With GGA-PBEsol, we obtain for Mo3Ru3Ga2 (space group R3m) a unit-cell volume (hexagonal axes) of 341.1 Å³ and a number of formula units Z of 3.